Simulation summary

AgFe(CO3)2 [R-3]
functional: r²SCAN+U
Curie-Weiss temperature θCW: -94 K

silver zinc fluoride AgZnF₄ [P2₁/c, monoclinic]
functional: r2SCAN
Curie-Weiss temperature θCW: -22 K

VNi7Sb2As2 [I4/mmm]
functional: r2SCAN
Curie-Weiss temperature θCW: 129 K

Ba2ScWO6 [R-3m]
functional: r²SCAN+U
Curie-Weiss temperature θCW: -9.1 K

calcium palladium fluoride CaPd₃F₉ [Cc, monoclinic]
functional: r2SCAN
Curie-Weiss temperature θCW: -169 K

KV₄(P₄O₁₃)(PO₄)(P₂O₇) [P1̄, triclinic]
functional: r²SCAN+U
Curie-Weiss temperature θCW: 4.4 K

Na4CuTeO6 [C2/c]
functional: r²SCAN+U
Curie-Weiss temperature θCW: -0.28 K

CsCuInP₆O₁₈ [P1̄, triclinic]
functional: r²SCAN+U
Curie-Weiss temperature θCW: -1.5 K

TlVAsI₆ [P312, trigonal]
functional: r²SCAN+U+rVV10
Curie-Weiss temperature θCW: -9.2 K

K2VBr2F4 [Fmmm]
functional: r²SCAN+U
Curie-Weiss temperature θCW: -0.28 K